Computed values

We ran r2SCAN+rVV10 on Au2SrTe2 in P-3m1, #164 (T = 300 K) and found that its frequency below which phonons contribute 50% of κL is 27 cm-1 and its frequency below which phonons contribute 90% of κL is 137 cm-1.
We ran rVV10 on PtPd2TeS4Se in P1, #1 and found that its volume per atom is 20 Å^3/atom.
When rhombohedral InSe(0001) on a M-NdNbO4(010) substrate is calculated with r2SCAN+rVV10, the ideal work of separation is 0.35 J m⁻², the minimum atom–atom distance between film and substrate is 3.00 Å and the dipole potential step across the interface is -0.20 eV.
When MgScYLa in F-43m, #216 is calculated with r2SCAN meta-GGA, the volume per atom is 30 Å^3/atom.
When Al_{Zn} in InZn3CuS5 in P1, #1 (crystallographic site 1a located at 0.0, 0.2, 0.4) is calculated with r2SCAN with HSE06 band edges, the donor level (+/0) above Ev is 2.14 eV and the donor level (+/0) below Ec is 0.03 eV.
When PtMnAsO6 in C2/c, #15 is calculated with HSE06 hybrid DFT, the calculated band gap is 1.2 eV.
When Vac_{O} (q = 0) (site 1 of 4) in V5Cs2O13 in I4mm, #107 (supercell size: 40 atoms) is calculated with r2SCAN+rVV10, the total spin magnetic moment of the cell is 3.998 μB and the maximum local spin moment is 1.683 μB.
When TiZrHfBa3O9 in P3m1, #156 ((0001) in-plane biaxial strain of +2%, no out-of-plane cell relaxation) is calculated with r2SCAN meta-GGA, the wavenumber of the lowest-lying optical phonon at the Brillouin zone centre (negative if imaginary) is 23.30 cm-1.
When Ga2Co2Yb in I4/mmm, #139 (-2% isotropic strain within the (001) plane) is calculated with r2SCAN meta-GGA (remark: doubtful), the mean biaxial stress (tension positive) is -2.229 GPa.
When Al2Hg2Ac in P4/nmm, #129 is calculated with r2SCAN meta-GGA, the average volume of actinium atoms by Bader partitioning is 26.8 Å3, the average volume of mercury atoms by Bader partitioning is 32.3 Å3 and the average volume of aluminum atoms by Bader partitioning is 13.5 Å3.
We ran r2SCAN+rVV10 on Rb2Cu2CrTe4 in C2/m and found that its volume per atom is 28 Å^3/atom.
When IrSr2BaO5 in Immm, #71 is calculated with r2SCAN meta-GGA, the modulus of the Ir atomic spin moment with SO coupling is 0.24 μB.
We ran r2SCAN-L on PdBaP in P-6m2, #187 and found that its calculated band gap is 0.0 eV.
We ran r2SCAN+rVV10 on cubic HfO2(111) on a monoclinic ZnV2O6(201) substrate and found that its ideal work of separation is 1.07 J m⁻², its minimum atom–atom distance between film and substrate is 1.94 Å and its dipole potential step across the interface is -1.25 eV.
We ran r2SCAN + spin-orbit coupling on negative charge carriers (e⁻) in VTaBaO6 in P3, #143 (remark: The electrons are so heavy that they may hop rather than move in bands, which the calculation assumes) and found that its absolute Seebeck coefficient S(T = 600 K) at doping level N = 1e+18 cm⁻³ is -854 uV/K, its absolute Seebeck coefficient S(T = 600 K) at doping level N = 1e+19 cm⁻³ is -655 uV/K, its absolute Seebeck coefficient S(T = 600 K) at doping level N = 1e+20 cm⁻³ is -457 uV/K and its absolute Seebeck coefficient S(T = 600 K) at doping level N = 1e+21 cm⁻³ is -259 uV/K.
When Ba2C4O4N4 in P-1, #2 is calculated with r2SCAN meta-GGA, the 44 component of the elastic stiffness tensor in Voigt notation is 14.9 GPa, the 55 component of the elastic stiffness tensor in Voigt notation is 16.3 GPa, the 66 component of the elastic stiffness tensor in Voigt notation is 31.1 GPa, the 14 component of the elastic stiffness tensor in Voigt notation is -3.6 GPa, the 15 component of the elastic stiffness tensor in Voigt notation is -5.9 GPa and the 16 component of the elastic stiffness tensor in Voigt notation is 4.7 GPa.
We ran HSE06 hybrid DFT on Bi2CuCs5 in R-3m, #166 and found that its calculated band gap is 1.1 eV.
When Hf_{Al} in a-O-Al-Si (25 at.% Al and 12.5 at.% Si, balance O) is calculated with HSE06 hybrid DFT (remark: this method failed its lab check; a learned potential made the glass; HSE06 spreads holes too much in silica), the σ of ε(+1/0) − E_VBM over sites is 0.47 eV, the σ of ε(0/-1) − E_VBM over sites is 0.80 eV and the σ of ε(+1/-1) − E_VBM over sites is 0.39 eV.
We ran r2SCAN meta-GGA on Al2AuTi2 in P4/mbm, #127 and found that its Fermi-level density of states g(EF) in the presence of SOC is 0.34 per eV per atom.
We ran r2SCAN meta-GGA on AlRhPt2 in Fmmm, #69 and found that its Fermi-level density of states g(EF) in the presence of SOC is 0.60 per eV per atom and its atomisation energy per atom including spin-orbit effects is 5.45 eV per atom.
When RhZnF6 in R-3, #148 is calculated with PET-OMat-S (machine-learned potential), the wavenumber of the lowest-lying optical phonon at the Brillouin zone centre (negative if imaginary) is 116.2 cm-1.
When Ta_{Hf} in cubic Laves phase Fe2Hf (x_Ta = 12.5%) is calculated with DFT (PBEsol), the average DOS within approximately ±0.4 eV of the Fermi level is 0.931 states/eV per atom, the spin polarisation near the Fermi level is -13.97 %, the total spin magnetic moment of the cell is 24.52 μB and the maximum local spin moment is 1.755 μB.
We ran r2SCAN+rVV10 on La8SiP3Cl4 in R-3m, #166 and found that its ħω_p (intraband, unscreened) is 3.52 eV, its minimum unscreened ħω_p over polarizations is 2.74 eV, its position of the lowest plasmon resonance is 10.91 eV, its quasi-static Q_LSPR (−ε1/ε2) at 633 nm is 0.02, its solar absorptance αs (opaque) is 50 % and its daylight transmittance of a 10 nm film is 69 %.
When ZrCrN2 in Pnma, #62 (u: 5.7, j: 0.53, double counting: following, bands: pbesol, kelvin: 600) is calculated with PBEsol+DMFT at 600 K with U = 5.7 eV and J = 0.53 eV, paramagnetic, the DMFT-calculated electronic gap of the paramagnet is 0.0 eV, the DMFT mass enhancement is 1.68, the electronic specific heat coefficient γ per formula unit from dynamical mean-field theory is 7.5 mJ/(mol K²), the largest PM-state long-lived site magnetic moment along one axis calculated with DMFT is 0.71 μB and the largest unscreened (instantaneous) local moment along one axis within DMFT is 2.00 μB.
When Sn2In2Sr in P-3m1, #164 is calculated with r2SCAN meta-GGA, the imaginary part of the interband dielectric function at 3 eV is 19 and the imaginary part of the interband dielectric function at 5 eV is 5.1.
When NbHBr6 in P-1, #2 is calculated with r2SCAN+rVV10, the mh* (21° from b*) is 1.5 m0, the hole effective mass mh* at 11° to the [11−1] axis is 2.2 m0 and the hole effective mass mh* at 23° from [100] is 12 m0.
We ran HSE06 hybrid DFT on PrYNBr3 in C2/m (remark: 4f levels left out) and found that its calculated band gap is 2.8 eV.
We ran HSE06 hybrid DFT on negative charge carriers (e⁻) in MoTbO4Cl in C2/m, #12 and found that its absolute Seebeck coefficient S(T = 300 K) at doping level N = 1e+18 cm⁻³ is -533 uV/K, its absolute Seebeck coefficient S(T = 300 K) at doping level N = 1e+19 cm⁻³ is -336 uV/K, its absolute Seebeck coefficient S(T = 300 K) at doping level N = 1e+20 cm⁻³ is -154 uV/K and its absolute Seebeck coefficient S(T = 300 K) at doping level N = 1e+21 cm⁻³ is -39 uV/K.
When Ru2Mo3Cr in R-3m, #166 (-2.4% isotropic strain within the (11-20) plane) is calculated with HSE06 hybrid DFT, the wavenumber of the lowest-lying optical phonon at the Brillouin zone centre (negative if imaginary) is 71.24 cm-1.
We ran HSE06 hybrid DFT on V2TlNaCl8 in R-3, #148 and found that its calculated minimum direct band gap is 3.46 eV and its calculated band gap in the presence of spin-orbit coupling is 3.46 eV.
When MoTiN2 in Pnma, #62 is calculated with PBEsol+DMFT at 600 K, the DMFT magnetic-ion character of the band-edge states (lesser of the two edge values, 0 if there is no gap or a broad band defines it) is 0.00 %.
We ran r2SCAN+rVV10 shifted to the HSE06 gap on Ag2SrTe2 in Pnma, #62 and found that its a-axis refractive index at 589 nm is 3.66, its nb(589 nm) is 2.97 and its refractive index along the c axis at 589 nm is 3.89.